DFT results

ZnBe3Se4 (P63mc)
functional: r²SCAN+rVV10
unit cell volume: 293.4 Å³
number of formula units Z: 2

TaMoS2Se2 (P3m1)
functional: PBE+D3(BJ)
unit cell volume (6 atoms): 115.4 Å³

MgGeS2 (R-3m)
functional: r2SCAN
unit-cell volume (hexagonal axes, Z = 3): 227.3 Å³

Na3AmI6 (C2)
functional: r²SCAN+rVV10
unit cell volume: 761.4 Å³
number of formula units Z: 2
volume per atom: 38.07 Å³

BaCuZn2 (R3m)
functional: PBEsol
volume of the unit cell (hexagonal axes, Z = 3): 274.0 Å³
volume per atom: 22.84 Å³

NaLaO2 (R-3m)
functional: r2SCAN
cell volume V (hexagonal axes): 241.4 Å³
number of formula units Z: 3
volume per atom: 20.12 Å³

In2GaAlP3Sb (Cm)
functional: MACE-MPA-0 (machine-learned potential)
unit cell volume: 410.4 Å³
number of formula units Z: 2

Zr4CN3 (Pm-3m)
functional: PBEsol
unit cell volume (Z = 1): 96.31 Å³

AgCdScSe3 (Cm)
functional: PET-OMat-S (machine-learned potential)
unit-cell volume: 345.6 Å³
number of formula units Z: 2

Ga8ON7 (P3m1)
functional: r2SCAN
volume of the conventional unit cell: 186.4 Å³
number of atoms in the cell: 16

Ni3HgO4 (Pm-3n)
functional: PBE
cell volume V: 169.9 Å³
number of formula units Z: 2
volume per atom: 10.62 Å³

BeCd3Te4 (I-42m)
functional: MACE-MPA-0 (machine-learned potential)
volume of the conventional unit cell: 523.7 Å³
number of formula units Z: 2